First-principles data

Task: estimate the HSE06 result for a silicon–nitrogen defect pair (Si_Ge–N_O) in alpha-quartz germanium dioxide (space group P3₁21, trigonal) (remark: the host may rearrange around N_O–Si_Ge(+2); shallow levels aren't counted).
Answer: highest charge state in which the defect is stable 2 e

Task: estimate the r²SCAN result for Ni7Zn3 (space group C2/m).
Answer: theoretical energy band gap 0.00 eV